Calculated properties

- SrVCoP2 (space group I-4m2), (100) surface, 7.6 Å film: PBEsol workfunction 3.86 eV
- AgTe3 (221) surface (space group Im-3m): r²SCAN workfunction 4.61 eV
- TiTaAlN (11-20) surface (space group P-6m2), 6.0 Å thick: r²SCAN+SOC workfunction 3.58 eV
- Co2Ge (space group Pnma), (100) surface, 9.9 Å film: PBEsol workfunction 4.64 eV